AlGa3Se4 (space group P3m1)
functional: r2SCAN+rVV10
net magnetic moment: 0.00 μB/formula unit

SnCr3P (space group P-421m)
functional: MS2
remark: doubtful; another spin order may be lower
magnetic moment: 0.98 μB/formula unit